First-principles data

Ra4LuMn3O12 [R-3m] | r²SCAN+U | average volume per atom: 14.2 Å3/atom